Compound, Symmetry, Case, Functional, Remark, Result
CdHgZn2Te4, No. 6, -, PBEsol+D3(BJ), -, hole conductivity effective mass (directional harmonic mean) 0.091 m_e
C6H8MnN8O4, No. 58, -, r2SCAN+rVV10 and HSE06, has imaginary modes, maximum polar LO phonon wavenumber 3459 1/cm
HfAg, P4/nmm, -, r²SCAN, -, unscreened Drude plasma frequency ħω_p 4.40 eV; smallest principal Drude plasma energy ħω_p 3.81 eV; lowest plasmon energy 11.94 eV; opaque-surface solar absorptance α_sol 46 %; T_vis of a 10 nm film 18 %; hyperbolic bandwidth 0.00 eV
Ti4CrGe3, No. 162, -, r²SCAN, -, bulk elastic modulus 130 GPa
Y6PtO12, No. 148, T/K = 600, r²SCAN, -, median mean free path Λ of thermal energy carriers 14 nm; median speed of heat-carrying phonons 3.2 km/s; median lifetime of heat-carrying phonons 4.2 ps
SrIrNiZn(11-20), No. 160, slab thickness = 6.3 Å, GAM, -, density of states within about 0.2 eV of the Fermi energy 0.926 states/eV per atom
"sodium oxide (110) [Fm-3m]/zinc oxide (11-20) [P63mc] heterostructure, lattice match 3", -, -, r2SCAN+rVV10 with HSE06 band edges, -, ΔE_v (Na2O relative to ZnO) 0.952 eV; ΔE_c (Na2O relative to ZnO) 2.02 eV
Tl2IBr3, Ibam, -, r2SCAN+rVV10, -, energy above the convex hull 63 meV/atom; cohesive energy per atom 2.39 eV per atom; density 5.54 g/cm³; formation energy per atom including spin-orbit coupling -0.568 eV per atom
Hf3ZnIn2, No. 123, -, r²SCAN, -, PDOS(E_F) of hafnium 5d orbitals per eV per atom of Hf 0.88; PDOS(E_F) of zinc 3d orbitals per eV per atom of Zn 0.020; PDOS(E_F) of indium 5s orbitals per eV per atom of In 0.007; PDOS(E_F) of indium 5p orbitals per eV per atom of In 0.14
Sr2Pd4GaAs3, No. 115, -, r²SCAN, -, lightness in the CIE L*a*b* color space 80; a* (CIELAB colour) -6; b* value 27; chroma C* 27
MgPt6Ga8, No. 148, -, r²SCAN, -, shear modulus μ 51.4 GPa; Young's modulus 138 GPa; Poisson's ratio 0.35; density 11.8 g/cm³; bulk modulus (K) 148 GPa; elastic anisotropy index Aᵁ 0.10
PbZnTe2, P3m1, -, evGW0@r2SCAN, -, calculated bandgap energy 1.0 eV